Calculated properties

We ran DFT (r2SCAN) on Mo2O3 (R-3c, No. 167) (plane: (0 0 1), along: 1 0 0) and found that its τ_ideal on (001) along [100] is 32.6 GPa and its shear strain corresponding to the ideal shear strength is 18 %.